formula, symmetry, method, result
In5As2P2Sb, P1, r²SCAN, unit cell volume 285.4 Å³; number of formula units Z 1; volume per atom 28.54 Å³
Mn5Co2Ga, "Pmn21, #31", r²SCAN, unit cell volume 209.8 Å³; number of atoms in the cell 16; volume per atom 13.11 Å³
VRuO4, "P21/c, #14", DFT-LDA, unit cell volume 106.6 Å³; number of atoms in the cell 12
ZrGe2SSe5, Cm, HSE06+D3, unit cell volume (18 atoms) 441.6 Å³; volume per atom 24.53 Å³
Mg(ClO3)2·2H2O, P21/c, r2SCAN+rVV10, unit cell volume (30 atoms) 321.6 Å³
Zn3CdSe4, "P-43m, #215", Stillinger-Weber (force field), unit cell volume 191.2 Å³; number of formula units Z 1
cotunnite-type CaF2, -, GGA-PBEsol, unit cell volume 146.6 Å³; number of atoms in the cell 12
Rb2LiAgThO4, Cm, r²SCAN, unit cell volume 318.2 Å³; number of formula units Z 2
Mg3Ru5PdSn3, "I-4m2, #119", r²SCAN, unit cell volume 375.6 Å³; number of formula units Z 2; volume per atom 15.65 Å³
BiF3, "P63/mmc, #194", r²SCAN, unit cell volume 103.2 Å³; number of formula units Z 2
CaF2-type PtGa2, -, GGA-PBEsol, unit cell volume (Z = 4) 207.7 Å³
BaPd5, "P6/mmm, #191", GGA-PBE, unit cell volume (Z = 1) 118.9 Å³
Mn3V2O8, "P-1, #2", r²SCAN, unit cell volume (13 atoms) 167.2 Å³; volume per atom 12.86 Å³
Mo4SnPN2, P-6m2, GGA-PBEsol, unit cell volume (8 atoms) 109.3 Å³; volume per atom 13.67 Å³
BaAg2ZrTe4, "Cmm2, #35", GGA-PBE, unit cell volume (Z = 2) 572.7 Å³; volume per atom 35.79 Å³
Ta3V2Os3, "C2, #5", r²SCAN, unit cell volume 245.8 Å³; number of formula units Z 2; volume per atom 15.36 Å³